Computed values

GGA-PBEsol run on Hf2Te3 in R-3, Se atom occupying a Te lattice site, substitution level 1/18 finished: electronic density of states near the Fermi level (within about 0.4 eV) = 0.462 states/eV per atom
r²SCAN+SOC run on NbZn2Ga in P4/mmm, Ge atom occupying a Ga lattice site, substitution level 1/8 finished: electronic density of states near the Fermi level (within about 0.4 eV) = 0.215 states/eV per atom
r²SCAN+rVV10 run on RhNiMg2 in P4/mmm finished: electronic density of states near the Fermi level (within about 0.4 eV) = 0.437 states/eV per atom
vdW-DF-cx run on ordered Ba0.25Sr0.75NiSi in I4mm, under an applied pressure of 1 GPa finished: electronic density of states near the Fermi level (within about 0.4 eV) = 0.675 states/eV per atom
GGA-PBEsol run on Y2Au2ZnHg2 in P-1, ordering with P-1 symmetry, 75% of pairs unlike (remark: doubtful: a label or description may not fit the structure that was computed) finished: electronic density of states near the Fermi level (within about 0.4 eV) = 0.510 states/eV per atom, ΔE relative to the Cm configuration = 0.213 meV atom⁻¹
HSE run on GdY3Ir6Ga2 in R3m finished: electronic density of states near the Fermi level (within about 0.4 eV) = 0.421 states/eV per atom, spin polarisation in the vicinity of the Fermi level = 2.27 %, maximum atom-resolved spin moment = 7.097 μ_B, energy relative to the composition-weighted average of Y2Ir3Ga and Gd2Ir3Ga in their R-3m forms = 0.734 meV atom⁻¹
GGA-PBEsol run on LaSc3Al8 in Cm, Hf atom occupying a Sc lattice site (next to 12 Al, 3 La and 1 Sc), substitution level 1/9 finished: electronic density of states near the Fermi level (within about 0.4 eV) = 0.573 states/eV per atom
GGA-PBEsol run on MgSc3Fe2 in P4/mmm (remark: doubtful: two programs disagree under PBEsol) finished: electronic density of states near the Fermi level (within about 0.4 eV) = 1.093 states/eV per atom